Calculated properties

Calculations on orthorhombic RhSc3C4 in Immm with r²SCAN yield a volumetric mass density of 5.12 g cm⁻³, a cohesion energy of 6.61 eV per atom and a total density of states (TDOS) at EF of 0.305 per eV per atom.
With vdW-DF3-opt2, we obtain for triclinic LiBrO3·H2O in P1 a magnetic moment per atom of 0.00 μB/atom.
With r²SCAN, we obtain for post-aragonite SrCO3 in Pmmn a formation enthalpy of -2.37 eV per atom. Experiment gives SrCO3 (Pnma) a formation enthalpy of -1220.1 kJ/mol (298 K).
With r²SCAN, we obtain for orthorhombic Cu2SiSe3 in Cmc2_1 (spin polarisation off) an atomic volume of 20.7 Å3/atom.
Calculations on hexagonal Ti2SiP in P6_3/mmc with r²SCAN yield a formation enthalpy of -0.90 eV per atom.
Calculations on trigonal ordered In0.5Al0.5P in P3m1 with PET-OMAD-S (machine-learned potential) yield a bulk elastic modulus of 73 GPa.
With r²SCAN, we obtain for orthorhombic TiBe2O4 in P2_12_12 a formation enthalpy of -3.03 eV per atom.
Calculations on hexagonal HfWN2 in P-6m2 with r²SCAN yield a bulk elastic modulus of 314 GPa.